Calculated properties

Compound	Symmetry	Functional	Effective density of valence states at 300 K [per cm³]	Distance to the next valence band of its spin [eV]	Distance to the valence top of the other spin [eV]
Na4In3RuO8	R-3m	DFT-r2SCAN	3.9e+20	0.10	0.39